Computed values

With r2SCAN+rVV10, we obtain for BeCdSn$_{2}$As$_{2}$ (space group P6$_{3}$mc) a volume of the conventional unit cell of 318.2 Å³ and a number of formula units Z of 2.